Calculated properties

GeLiNa in R-3m, no. 166; r²SCAN+rVV10; equilibrium crystal shape (ECS) elongation: 1; flatness of the Wulff polyhedron: 1.62; dominant facet family's share of the equilibrium crystal shape (ECS) area: 47 %; mean specific surface energy of the Wulff polyhedron: 0.39 J/m²; ΔE_f (5 nm particle): -0.188 eV atom⁻¹; Wadell sphericity of the Wulff polyhedron: 0.83
KCuUSe3 in Cmcm; r²SCAN+rVV10; equilibrium crystal shape (ECS) elongation: 1.02; flatness of the Wulff polyhedron: 1.61; dominant facet family's share of the equilibrium crystal shape (ECS) area: 39 %; mean specific surface energy of the Wulff polyhedron: 0.50 J/m²; ΔE_f (5 nm particle): -1.202 eV atom⁻¹; Wadell sphericity of the Wulff polyhedron: 0.87
Y4ZrN5 in Immm; DFT-r2SCAN; equilibrium crystal shape (ECS) elongation: 1.01; flatness of the Wulff polyhedron: 1.018; mean specific surface energy of the Wulff polyhedron: 1.20 J/m²; ΔE_f (5 nm particle): -1.805 eV atom⁻¹; Wadell sphericity of the Wulff polyhedron: 0.81